Computed values

Ra2Ce2O5 (Pbam)
functional: r²SCAN+U
energy above hull (E_hull): 44 meV per atom
mass per unit volume: 7.32 g cm⁻³

tetragonal PuLuO4 (P4/mmm, #123)
functional: r²SCAN+U
formation energy from the elements: -3.46 eV atom⁻¹

cubic PtLaSi (P2_13, #198)
functional: r2SCAN meta-GGA
ε2^inter(0.5 eV): 48
ε2^inter(0.75 eV): 29
ε2^inter(1 eV): 21
ε2^inter(1.25 eV): 19
ε2^inter(1.5 eV): 19
ε2^inter(2 eV): 26

triclinic C10H13NO5 (P-1, #2)
functional: r²SCAN+rVV10
energy spacing of the two uppermost valence bands: 0.10 eV